Compound, Symmetry, Functional, Result
zincblende gallium antimonide, -, DFT (r2SCAN), unit cell volume (8 atoms) 230.6 Å³; volume per atom 28.83 Å³
Ge11Si5, P3m1, DFT (r2SCAN), volume of the unit cell 350.2 Å³; number of formula units Z 1; volume per atom 21.89 Å³
Mo2Cr2Si2N7, P-3m1, DFT (r2SCAN), unit cell volume 129.1 Å³; number of formula units Z 1
GaSb3Se3Te3, Pm, r²SCAN+rVV10, volume of the conventional unit cell 288.0 Å³; number of atoms in the cell 10